Calculated properties

Task: estimate the DFT (r2SCAN) result for Ni$_{6}$Zn$_{5}$Al in No. 10.
Answer: imaginary part of the interband dielectric function at 3 eV 6.3 and imaginary part of the interband dielectric function at 5 eV 7.2

Q: What does DFT (r2SCAN) give for Zr$_{4}$AuAlN$_{2}$ in No. 187?
A: The imaginary part of the interband dielectric function at 0.5 eV is 39, the imaginary part of the interband dielectric function at 0.75 eV is 25, the imaginary part of the interband dielectric function at 1 eV is 39, the imaginary part of the interband dielectric function at 1.25 eV is 39, the imaginary part of the interband dielectric function at 1.5 eV is 30 and the imaginary part of the interband dielectric function at 2 eV is 18.